DFT results

* Bi<sub>2</sub>ScAlO<sub>6</sub> [#146], (0001) in-plane biaxial strain of -0.75%: r²SCAN+D3(BJ) lowest optical phonon at the zone centre (negative if imaginary) 79.52 cm⁻¹, mean electronic relative permittivity 5.600, long-wavelength refractive index (mean over directions) 2.366, birefringence (extraordinary less ordinary index) -0.060
* C15 NdPt<sub>2</sub> (110)/cubic CdSe (110) interface: r²SCAN+rVV10 shortest distance across 2.53 Å, interface dipole -0.682 eV
* Si2H2Cl4 [P21/c], at 3 GPa: r²SCAN+D3(BJ) volume 19 Å³/atom
* GeSi [P-3m1]: r2SCAN meta-GGA energy of formation 0.0 eV/atom
* Nd<sub>4</sub>B<sub>4</sub>O<sub>11</sub>F<sub>2</sub> [#15]: r2SCAN meta-GGA elastic constant (C46) -10.6 GPa
* TaS<sub>2</sub>Br [#63]: HSE06 hybrid DFT computed band gap 1.1 eV
* Ti$_{2}$I$_{3}$Cl [Pmn2$_{1}$, no. 31]: r²SCAN+U+rVV10 shifted to the HSE06 gap refractive index at long wavelengths 2.08, electronic permittivity 4.32, refractive index at 589 nm 2.17, birefringence at long wavelengths 0.091, birefringence at 589 nm 0.147, onset of direct absorption at 1 per μm 2.65 eV
* HfTa<sub>3</sub>Mn<sub>4</sub> [#123]: r2SCAN meta-GGA mean Bader basin volume (Hf) 13.8 Å³, mean Bader basin volume (Ta) 14.7 Å³, mean Bader basin volume (Mn) 14.4 Å³
* cubic GaP (110)/cubic PbSe (110): r²SCAN+rVV10 with HSE06 band edges valence offset (film less substrate) -0.195 eV, conduction offset (film less substrate) 1.71 eV
* silver cobaltite (AgCoO<sub>2</sub>) [#194]: r²SCAN+U hole mass (in the ab plane) 3.3 m_e, hole mass (along c) 3.6 m_e
* Nb<sub>5</sub>Ag<sub>2</sub> [#139], (110) in-plane biaxial strain of +2.4%: GGA-PBEsol volume 18 Å³/atom
* Ca<sub>3</sub>BiN [#194]: r²SCAN+rVV10 field gradient Vzz (Ca) 3.54 ×10²¹ V/m², field gradient's asymmetry (Ca) 0.05, quadrupole coupling size (Ca) 3.50 MHz, highest NQR line (Ca) 0.749 MHz, field gradient Vzz (Bi) 22.5 ×10²¹ V/m², field gradient's asymmetry (Bi) 0.00